compound  symmetry  method  result
Al4TeSe2S  P3m1  PBE+D3(BJ)  conventional cell volume 201.5 Å³; number of formula units Z 1
CaMgGa2  Fm-3m  MS0  cell volume V 337.5 Å³; number of formula units Z 4
TaVO5  I4mm  PET-MAD-S 1.6 (machine-learned potential)  cell volume (Z = 2) 236.7 Å³; volume per atom 16.91 Å³
Li10Cr2N7  R-3  r²SCAN  unit cell volume (hexagonal axes) 603.6 Å³; number of formula units Z 3